Calculated properties

formula, symmetry, system, method, remark, result, observed
Cs2CeZnO4, I-4, -, DFT-r2SCAN, -, ΔE_hull 76 meV per atom; E_coh 4.50 eV atom⁻¹; crystal density 5.25 g/cc, -
tetragonal Ti3Mo2Zn, #123, -, DFT-HSE06, -, theoretical band gap E_g 0.00 eV, -
PtIn2/3C-SiC(110) contact, -, -, r²SCAN with HSE06 band edges, this method failed its lab check, electron injection barrier 0.92 eV; hole injection barrier 1.31 eV, -
Ir2Sn2SeS, Pc, -1.2% biaxial strain in the (010) plane, DFT-r2SCAN, -, volume per atom 19.3 Å³ per atom, -
tetragonal VCuZn6, #123, -, DFT-r2SCAN, -, principal component of the electric field gradient at the vanadium site 1.24 ×10²¹ V/m²; EFG asymmetry parameter η at the V site 0.97; unsigned quadrupole coupling constant (QCC) of V 1.56 MHz; highest ν_NQR(V) 0.302 MHz; principal component of the electric field gradient at the copper site 0.63 ×10²¹ V/m²; EFG asymmetry parameter η at the Cu site 0.27, -
C7H5ClO2Os, P21/c, -, r²SCAN+rVV10, -, Os 5d electron count per atom (filled states) 6.5; occupied Os 5d band center relative to the valence band maximum -2.72 eV; H 1s electron count per atom (filled states) 0.7; occupied H 1s band center relative to the valence band maximum -6.62 eV; C 2p electron count per atom (filled states) 2.7; occupied C 2p band center relative to the valence band maximum -5.35 eV, -
orthorhombic BaCuScS3, #63, "copper-on-scandium antisite defect (Cu_Sc), in the growth regime where the defect forms most readily", r²SCAN with HSE06 band edges, -, ΔH_f (E_F = E_VBM + E_g/2) 0.73 eV, -
tetragonal ordered Sr0.5Ca0.5Bi3, #123, "substitutional barium impurity at the strontium site (Ba_Sr), site fraction 1/4", DFT-PBEsol, doubtful, electronic density of states near the Fermi level (within about 0.4 eV) 0.535 states/eV per atom, -
monoclinic Zr4Nb2C3Sb3, #15, -, DFT-r2SCAN, -, average Bader volume per Zr atom 13.5 Å³; average Bader volume per Nb atom 14.3 Å³; average Bader volume per C atom 14.3 Å³; average Bader volume per Sb atom 27.4 Å³, -
orthorhombic ZnNi4O5, #71, temperature: 300 K, r²SCAN+U, -, lattice contribution to the thermal conductivity 23 W/m·K; phonon thermal conductivity of the isotopically pure crystal 24 W/m·K; lattice thermal conductivity of a polycrystal with 100 nm grains 10 W/m·K; thermal diffusivity of the lattice 6.4 mm²/s; isochoric heat capacity per unit volume 3.66 MJ/(m³ K); mode-heat-capacity-weighted average anharmonic linewidth as a percentage of frequency 2.1, -
rhombohedral ZnV2O4, #160, alternating spin-up and spin-down (11-20) planes, DFT-PBEsol, doubtful: a label or description may not fit the structure that was computed, electronic density of states near the Fermi level (within about 0.4 eV) 0.417 states/eV per atom; near-E_F spin polarization 26.79 %; highest spin magnetic moment among all atomic sites 1.136 Bohr magnetons; energy relative to the ferromagnetically initialized configuration -103.9 meV per V atom, "ZnV2O4 (spinel): ordered moment = 0.6 μB (for V, approximate, below Néel temperature)"
tetragonal CrNbO4, #109, -, r²SCAN+U, -, total magnetic moment per atom 0.00 μB per atom, -
orthorhombic CaCu(AsO4)(OH), #19, temperature: 300 K, DFT-r2SCAN, -, lattice thermal conductivity κ_L in the a direction 3.6 W/m·K; κ_L along b 3.0 W/m·K; κ_ph ∥ c 2.1 W/m·K, -
TaSi2, I4/mmm, "(110) surface, ending in TaSi2 over TaSi2", DFT-r2SCAN, -, E_surf 2.26 J/m², -
tetragonal YSc4Ag5, #123, -, DFT-r2SCAN, -, volume per atom 20.7 Å³ per atom, -
monoclinic BiInTeS2, #11, "vacant sulfur site (Va_S), on the 2e position, fractional coordinates 0.9, 0.25, 0.57", DD-RSH-CAM, further charges may be stable, (+2/0) charge transition level above the VBM 1.22 eV; (+2/0) charge transition level below the CBM 0.42 eV, -